DFT results

Compound, Method, Remark, Result
amorphous Si33Se67, r2SCAN with HSE06's shift, "a learned potential made the glass; this method failed a lab check: Tauc gap, between like materials", calculated Tauc gap energy ET 2.593 eV
amorphous Si72Ba23B5 oxide, r2SCAN with HSE06's shift, a learned potential made the glass, calculated Tauc gap energy ET 6.290 eV; refractive index (633 nm) 1.563